Formula, Symmetry, Case, Theory, Result
hexagonal Zr3Fe2CoSn3, P-62m, "double counting: fixed, bands: pbesol, kelvin: 600", "PBEsol+DMFT at 600 K with a fixed double counting, paramagnetic", "paramagnet's gap by DMFT 0.0 eV; mass enhancement by DMFT 1.79; electronic heat capacity coefficient γ by DMFT, per formula unit 29.8 mJ/(mol K²); paramagnet's largest lasting local moment along one axis by DMFT 0.73 μB; largest instantaneous local moment along one axis by DMFT 1.92 μB"
orthorhombic Ti4PdCu, Cmmm, -, "PBEsol+DMFT at 600 K with a fixed double counting, paramagnetic", "paramagnet's gap by DMFT 0.0 eV; mass enhancement by DMFT 1.20; electronic heat capacity coefficient γ by DMFT, per formula unit 8.6 mJ/(mol K²); largest instantaneous local moment along one axis by DMFT 1.67 μB; paramagnet's largest lasting local moment along one axis by DMFT 0.10 μB"
monoclinic Ta3Nb6Mo, P2_1/m, -, "PBEsol+DMFT at 600 K with a fixed double counting, paramagnetic", "paramagnet's gap by DMFT 0.0 eV; mass enhancement by DMFT 1.06; electronic heat capacity coefficient γ by DMFT, per formula unit 31.7 mJ/(mol K²); largest instantaneous local moment along one axis by DMFT 1.74 μB; paramagnet's largest lasting local moment along one axis by DMFT 0.13 μB"
tetragonal V2FeC2, I4/mmm, "double counting: fixed, bands: pbesol, kelvin: 600", "PBEsol+DMFT at 600 K with a fixed double counting, paramagnetic", "paramagnet's gap by DMFT 0.0 eV; mass enhancement by DMFT 2.51; electronic heat capacity coefficient γ by DMFT, per formula unit 22.4 mJ/(mol K²); paramagnet's largest lasting local moment along one axis by DMFT 1.43 μB; largest instantaneous local moment along one axis by DMFT 2.17 μB"
cubic Nb6Co16Ge7, Fm-3m, -, "r2SCAN+DMFT at 600 K with a fixed double counting, paramagnetic", "paramagnet's gap by DMFT 0.0 eV; mass enhancement by DMFT 1.40; electronic heat capacity coefficient γ by DMFT, per formula unit 107.0 mJ/(mol K²); largest instantaneous local moment along one axis by DMFT 1.69 μB; paramagnet's largest lasting local moment along one axis by DMFT 0.24 μB"
tetragonal Fe5Ni7, P4/mmm, "double counting: fixed, bands: pbesol, kelvin: 600", "PBEsol+DMFT at 600 K with a fixed double counting, paramagnetic", paramagnet's gap by DMFT 0.0 eV; paramagnet's largest lasting local moment along one axis by DMFT 2.47 μB; largest instantaneous local moment along one axis by DMFT 2.71 μB
rhombohedral MnAl8B18, R-3m, "double counting: fixed, bands: r2scan, kelvin: 600", "r2SCAN+DMFT at 600 K with a fixed double counting, paramagnetic", paramagnet's gap by DMFT 0.0 eV; lasting local moment by DMFT 1.68 μB; instantaneous local moment by DMFT 2.36 μB
tetragonal YFe2Al2C, P4/mmm, "double counting: fixed, bands: r2scan, kelvin: 600", "r2SCAN+DMFT at 600 K with a fixed double counting, paramagnetic", "paramagnet's gap by DMFT 0.0 eV; mass enhancement by DMFT 1.22; electronic heat capacity coefficient γ by DMFT, per formula unit 7.0 mJ/(mol K²); paramagnet's largest lasting local moment along one axis by DMFT 0.12 μB; largest instantaneous local moment along one axis by DMFT 1.64 μB"
YMoC2, Pnma, -, "r2SCAN+DMFT at 600 K with a fixed double counting, paramagnetic", "paramagnet's gap by DMFT 0.0 eV; mass enhancement by DMFT 1.04; electronic heat capacity coefficient γ by DMFT, per formula unit 3.5 mJ/(mol K²); instantaneous local moment by DMFT 1.707 μB; lasting local moment by DMFT 0.05 μB"
trigonal Fe6CoIrPt, P-3m1, "double counting: fixed, bands: r2scan, kelvin: 600", "r2SCAN+DMFT at 600 K with a fixed double counting, paramagnetic", paramagnet's gap by DMFT 0.0 eV; paramagnet's largest lasting local moment along one axis by DMFT 2.47 μB; largest instantaneous local moment along one axis by DMFT 2.73 μB
half-Heusler TiFeSb, -, -, "r2SCAN+DMFT at 600 K with a fixed double counting, paramagnetic", paramagnet's gap by DMFT 0.0 eV; instantaneous local moment by DMFT 1.873 μB; lasting local moment by DMFT 1.03 μB
YFeSiH, P4/nmm, "double counting: fixed, bands: pbesol, kelvin: 600", "PBEsol+DMFT at 600 K with a fixed double counting, paramagnetic", "paramagnet's gap by DMFT 0.0 eV; mass enhancement by DMFT 2.00; electronic heat capacity coefficient γ by DMFT, per formula unit 17.2 mJ/(mol K²); paramagnet's largest lasting local moment along one axis by DMFT 0.90 μB; largest instantaneous local moment along one axis by DMFT 1.94 μB"
orthorhombic ZnCr5N4, Cmcm, "double counting: following, bands: r2scan, kelvin: 600", "r2SCAN+DMFT at 600 K, paramagnetic", paramagnet's gap by DMFT 0.0 eV; lasting local moment by DMFT 2.69 μB; instantaneous local moment by DMFT 2.93 μB
Fe3Pt4Al, Pmmm, -, "r2SCAN+DMFT at 600 K with a fixed double counting, paramagnetic", paramagnet's gap by DMFT 0.0 eV; instantaneous local moment by DMFT 2.748 μB; lasting local moment by DMFT 2.49 μB
monoclinic TiVN2, P2/c, "double counting: following, kelvin: 600", "PBEsol+DMFT at 600 K, paramagnetic", paramagnet's gap by DMFT 0.0 eV
tetragonal LaTh3Cr8Si8, P4/mmm, "double counting: fixed, bands: r2scan, kelvin: 600", "r2SCAN+DMFT at 600 K with a fixed double counting, paramagnetic", paramagnet's gap by DMFT 0.0 eV; lasting local moment by DMFT 2.40 μB; instantaneous local moment by DMFT 3 μB